Computed values

[r2SCAN+SOC] TaW5Mo6 in Immm, (001) surface, 13.4 Å film (remark: doubtful: it includes the strain energy of another functional's geometry): specific surface energy = 3.28 J/m2
[BLYP] Ag₂InAuSn₂ in P-4m2: atomic volume = 26.7 Å^3/atom
[r2SCAN+rVV10 with HSE06 band edges] Fm-3m NbN(100) on Pbcn CaB2O4(101) (remark: this method failed a lab check: a barrier's change between two metals on one substrate): Schottky barrier to the conduction band = 2.24 eV, Schottky barrier to the valence band = 4.98 eV
[r²SCAN] IrAl₅ in I4/mcm: heat of formation = -0.49 eV per atom
[MACE-MPA-0 (machine-learned potential)] TaIrCo4 in F-43m, -1.5% biaxial strain in the (001) plane: atomic volume = 12.3 Å^3/atom
[r2SCAN+rVV10] P-3m1 Ca(OH)2(0001) on Im-3m Fe(111) (remark: this method missed its lab check): bulk static ε_zz of the film material (z along the film normal) = 4.34, ion-clamped dielectric constant of the film's bulk crystal perpendicular to the film plane = 2.49
[r²SCAN] ordered Na₀.₅Li₀.₅TlF₄ in P2/m: ΔE_hull = 34 meV/atom, cohesive energy = 3.52 eV per atom, theoretical density = 6.55 g cm⁻³, E_form (SOC) = -2.345 eV per atom
[r²SCAN] Zr₄CoNiAs₂ in Pm: DOS(E_F) = 0.51 per eV per atom
[r2SCAN+U] V(SeO₃)₂ in P2₁/c: effective density of states for holes at room temperature = 1.9e+20 cm⁻³, VB1–VB2 splitting in the spin channel of the VBM = 0.00 eV, absolute VBM↑–VBM↓ separation = 1.22 eV
[MACE-MPA-0 (machine-learned potential)] GaPbO3 in P-31m: atomic volume = 17.4 Å^3/atom
[r²SCAN] MgPd₃Au₂ in P-3m1, using the MgPd₃Cu₂ cell parameters: wavenumber of the lowest-lying optical phonon at the Brillouin zone centre (negative if imaginary) = 101.8 1/cm
[r²SCAN] Ca₃LaO₄ in Pm-3m: minimum plasma energy over polarizations = 3.92 eV, median-to-maximum ratio of the plasma frequencies along the three principal axes = 1, solar absorptance of a flat surface = 46 %, visible light transmittance of a film 10 nm thick = 96 %, plasmonic figure of merit −ε′/ε″ at 633 nm = 1.49, reflectivity at 633 nm = 57 %